Calculated properties

Q: What does PBEsol give for orthorhombic Ag2InBi3 (space group Amm2, orthorhombic)?
A: The volume of the conventional unit cell (Z = 2) is 305.8 Å³.

Task: estimate the LAK result for rhombohedral PbHgSSe (space group R3m, rhombohedral).
Answer: unit-cell volume (hexagonal axes, 12 atoms) 407.0 Å³

Task: estimate the rSCAN result for cubic MgScPdIn (space group F-43m, cubic).
Answer: volume of the unit cell (16 atoms) 306.0 Å³

Q: What does PBEsol give for orthorhombic HfAl (space group Pmma, orthorhombic)?
A: The cell volume (4 atoms) is 73.31 Å³ and the volume per atom is 18.33 Å³.

Task: estimate the SevenNet-l3i5+D3(BJ) (machine-learned potential) result for 2H-SnS2 (space group P-3m1).
Answer: unit cell volume (Z = 1) 67.68 Å³

Task: estimate the RPBE+D3 result for zinc-blende GaSb (space group F-43m, cubic).
Answer: unit-cell volume (8 atoms) 236.8 Å³

Task: estimate the r2SCAN+rVV10 result for cubic YPd3Se4 (space group Pm-3n, cubic).
Answer: unit-cell volume (16 atoms) 337.4 Å³

Task: estimate the PBE+D3(BJ) result for HfSnPtSe6 (space group P3m1).
Answer: unit cell volume (9 atoms) 210.0 Å³

Q: What does r2SCAN give for tetragonal Zr2MoCo (space group P4/mmm, tetragonal)?
A: The unit cell volume (4 atoms) is 70.32 Å³.

Q: What does MACE-MPA-0 (machine-learned potential) give for trigonal YTi2N3 (space group P-3m1, trigonal)?
A: The cell volume V (6 atoms) is 66.11 Å³ and the volume per atom is 11.02 Å³.

Task: estimate the r2SCAN result for ZnHfNb2O8 (space group P2).
Answer: volume of the conventional unit cell (Z = 1) 139.1 Å³ and volume per atom 11.59 Å³

Task: estimate the r2SCAN+rVV10 result for K2Ba2Te3 (space group R-3m).
Answer: unit cell volume (hexagonal axes) 850.1 Å³, number of atoms in the cell 21 and volume per atom 40.48 Å³

Task: estimate the r2SCAN-L result for cubic Ba2NiSbO6 (space group Fm-3m, cubic).
Answer: unit cell volume 520.7 Å³ and number of formula units Z 4

Task: estimate the LDA result for InGa2Al3P6 (space group P3m1).
Answer: unit cell volume 248.6 Å³ and number of formula units Z 1

Q: What does GFN1-xTB (tight binding) give for kawazulite (Bi2SeTe2)?
A: The conventional cell volume (hexagonal axes, Z = 3) is 426.8 Å³ and the volume per atom is 28.45 Å³.

Task: estimate the r2SCAN result for orthorhombic CaNb2O6 (space group Pnma, orthorhombic).
Answer: unit cell volume (Z = 4) 446.8 Å³

Q: What does PBEsol give for trigonal RbKCd2As2 (space group P-3m1, trigonal)?
A: The unit-cell volume is 181.6 Å³ and the number of formula units Z is 1.

Q: What does HSE06 give for orthorhombic NaMgF3 (space group Pnma, orthorhombic)?
A: The unit cell volume is 226.4 Å³ and the number of formula units Z is 4.

Task: estimate the r2SCAN result for monoclinic TaW2N5 (space group Pc, monoclinic).
Answer: conventional cell volume 774.4 Å³ and number of formula units Z 8

Task: estimate the vdW-DF-cx result for PdCoAuIn (space group Pmmm).
Answer: unit cell volume (4 atoms) 62.67 Å³ and volume per atom 15.67 Å³

Task: estimate the r2SCAN result for orthorhombic VCu2 (space group Immm, orthorhombic).
Answer: unit cell volume 71.80 Å³ and number of atoms in the cell 6

Q: What does HSE06+D3 give for HfBr2 (space group P63/mmc)?
A: The volume of the conventional unit cell (6 atoms) is 137.4 Å³ and the volume per atom is 22.90 Å³.

Task: estimate the SevenNet-0 (machine-learned potential) result for orthorhombic CdZrO3 (space group Pnma, orthorhombic).
Answer: cell volume V 262.4 Å³ and number of atoms in the cell 20

Task: estimate the WC result for cubic Sc3SnO (space group Pm-3m, cubic).
Answer: unit cell volume (5 atoms) 85.65 Å³

Task: estimate the PET-OMAD-S (machine-learned potential) result for monoclinic ordered In0.25Ga0.75P0.75As0.25 (space group Cm, monoclinic).
Answer: cell volume V (16 atoms) 351.6 Å³

Task: estimate the r2SCAN result for monoclinic CaMgAuIn (space group C2/m, monoclinic).
Answer: unit cell volume 380.6 Å³ and number of atoms in the cell 16

Q: What does r2SCAN give for orthorhombic Ga5P3Se3 (space group Pmm2, orthorhombic)?
A: The unit cell volume is 246.2 Å³ and the number of atoms in the cell is 11.

Q: What does r2SCAN give for rhombohedral FeRh5Ga4 (space group R-3m, rhombohedral)?
A: The volume of the conventional unit cell (hexagonal axes, Z = 3) is 404.1 Å³ and the volume per atom is 13.47 Å³.

Q: What does HSE06+D3(BJ) give for orthorhombic OsOI2 (space group Immm, orthorhombic)?
A: The unit cell volume (Z = 2) is 185.6 Å³.

Task: estimate the PBEsol result for tetragonal CuGaTe2 (space group P-4m2, tetragonal).
Answer: unit cell volume 107.5 Å³, number of atoms in the cell 4 and volume per atom 26.88 Å³

Q: What does r2SCAN+rVV10 give for KYHgS3 (space group Cmcm)?
A: The unit cell volume (24 atoms) is 610.6 Å³.

Q: What does r2SCAN give for Al3Ga2N3As2 (space group C2)?
A: The unit cell volume (20 atoms) is 295.0 Å³.